First-principles data

[HSE06] CaRe2O8 in P4/nnc, #126: calculated band gap = 5.74 eV
[HSE06] pyrite FeS2 in Pa-3, #205: calculated band gap = 1.85 eV
[HSE06] LiAg2AuCl6 in P-1: calculated band gap = 1.79 eV
[HSE06@PBE] MgZnSSe in P3m1: calculated band gap = 2.73 eV
[rev-vdW-DF2] TiSiC2 in P3m1, #156, using the ZrSiC2 cell parameters: calculated band gap = 0.58 eV
[r²SCAN+rVV10] NaPb2Br5 in C2/c, #15: calculated band gap = 3.40 eV
[mBJ] NaNCO in R3m, #160: calculated band gap = 7.50 eV
[r²SCANh] dolomite-type MgCd(CO3)2 in R-3, #148: calculated band gap = 5.43 eV
[HSE06] Cs3VS4 in Pnma, #62: calculated band gap = 2.88 eV
[GW (G0W0@r²SCAN)] ThP2O7 in R-3, #148, start: r²SCAN: calculated band gap = 8.58 eV
[HSE06] Li2CeIBr5 in Cm, #8: calculated band gap = 2.18 eV
[HSE06] Th2N2Se in P63/mmc, #194: calculated band gap = 2.32 eV
[G0W0 with spin-orbit coupling] KAgTe in P63/mmc, #194: calculated band gap = 1.47 eV
[PBE] Mg3Sb2 in P-3m1, at 3 GPa (remark: doubtful: the gap is so narrow that the bands may be crossed or inverted): calculated band gap = 0.13 eV [observed: Mg3Sb2 (P-3m1) at ambient pressure: band gap = 0.82 eV (0 K)]
[PBE] V3B4 in Immm, #71: calculated band gap = 0.00 eV
[HSE06@PBE] Al2S3 in Cc, #9, using the Ga2S3 cell parameters: calculated band gap = 3.93 eV [observed: unstrained Al2S3 (P61): band gap = 4.1 eV]